First-principles data

r2SCAN+U shifted to the HSE06 gap gives ZnNiGeO4 in Cmcm a long-wavelength refractive index of 1.92, a high-frequency relative permittivity of 3.69, a refractive index n (λ = 589 nm) of 1.96, an optical birefringence (λ → ∞) of 0.057, a Δn at 589 nm of 0.055 and an Abbe value of 33. r2SCAN+U shifted to the HSE06 gap predicts that stillwellite (CeSiBO5) in P3_1 has a long-wavelength refractive index of 1.71, a high-frequency relative permittivity of 2.92, a refractive index n (λ = 589 nm) of 1.72, an optical birefringence (λ → ∞) of 0.007, a Δn at 589 nm of 0.007 and an Abbe value of 82. r2SCAN+U shifted to the HSE06 gap predicts that VLiPO4 in Cmcm has a long-wavelength refractive index of 1.73, a high-frequency relative permittivity of 2.99, a refractive index n (λ = 589 nm) of 1.75, an optical birefringence (λ → ∞) of 0.046, a Δn at 589 nm of 0.051 and an Abbe value of 58. r2SCAN+rVV10 shifted to the HSE06 gap predicts that RbCs4Cl5 in Immm has a long-wavelength refractive index of 1.57, a high-frequency relative permittivity of 2.47, a refractive index n (λ = 589 nm) of 1.59, an optical birefringence (λ → ∞) of 0.001, a Δn at 589 nm of 0.001 and an Abbe value of 49. r2SCAN+rVV10 shifted to the HSE06 gap gives MnBi4Se7 in Cm a long-wavelength refractive index of 3.82, a high-frequency relative permittivity of 14.6, a refractive index n (λ = 589 nm) of 5.06, an optical birefringence (λ → ∞) of 0.421, a Δn at 589 nm of 0.866 and an absorption threshold for vertical transitions at α = 1 μm⁻¹ of 1.50 eV. r2SCAN+rVV10 shifted to the HSE06 gap predicts that Sb2Te5 in C2/m has a long-wavelength refractive index of 4.16, a high-frequency relative permittivity of 17.3, a refractive index n (λ = 589 nm) of 4.76, an optical birefringence (λ → ∞) of 1.052, a Δn at 589 nm of 0.227 and an absorption threshold for vertical transitions at α = 1 μm⁻¹ of 0.76 eV. r2SCAN shifted to the HSE06 gap predicts that Rb2Eu(CO3)2 in R-3m has a long-wavelength refractive index of 1.63, a high-frequency relative permittivity of 2.66, a refractive index n (λ = 589 nm) of 1.66, an optical birefringence (λ → ∞) of 0.134, a Δn at 589 nm of 0.146 and an Abbe value of 22. r2SCAN+U+rVV10 shifted to the HSE06 gap gives KYCoBr6 in C2 a long-wavelength refractive index of 1.80, a high-frequency relative permittivity of 3.25, a refractive index n (λ = 589 nm) of 1.84, an optical birefringence (λ → ∞) of 0.030, a Δn at 589 nm of 0.036 and an Abbe value of 29. r2SCAN+U shifted to the HSE06 gap gives Na2TlMoF6 in P21/c a long-wavelength refractive index of 1.63, a high-frequency relative permittivity of 2.64, a refractive index n (λ = 589 nm) of 1.65, an optical birefringence (λ → ∞) of 0.018, a Δn at 589 nm of 0.023 and an Abbe value of 29. r2SCAN+rVV10 shifted to the HSE06 gap gives CuLa3SiSe7 in P6_3 a long-wavelength refractive index of 2.70, a high-frequency relative permittivity of 7.32, a refractive index n (λ = 589 nm) of 2.94, an optical birefringence (λ → ∞) of 0.083, a Δn at 589 nm of 0.120 and an absorption threshold for vertical transitions at α = 1 μm⁻¹ of 2.78 eV. r2SCAN+U shifted to the HSE06 gap predicts that Np3U2O10 in P-1 has a long-wavelength refractive index of 2.40, a high-frequency relative permittivity of 5.77, a refractive index n (λ = 589 nm) of 2.99, an optical birefringence (λ → ∞) of 0.173, a Δn at 589 nm of 0.846 and an absorption threshold for vertical transitions at α = 1 μm⁻¹ of 2.00 eV. r2SCAN+rVV10 shifted to the HSE06 gap predicts that C4H5N5O2 in P2_1/c has a long-wavelength refractive index of 1.73, a high-frequency relative permittivity of 2.99, a refractive index n (λ = 589 nm) of 1.76, an optical birefringence (λ → ∞) of 0.360, a Δn at 589 nm of 0.393 and an Abbe value of 30.